DFT results

Calculations on BaIrSb2 (Cmcm) with r2SCAN+rVV10 yield a cell volume (16 atoms) of 432.6 Å³.